Calculated properties

We ran HSE06 with r2SCAN's spin-orbit shift on 1L-PtSTe/1L-PdS2 and found that its calculated lower sheet's gap is 2.214 eV and its calculated upper sheet's gap is 1.230 eV.
We ran HSE06 with r2SCAN's spin-orbit shift on 1L-YOBr/1L-MoS2 and found that its calculated lower sheet's gap is 2.07 eV and its calculated upper sheet's gap is 5.89 eV.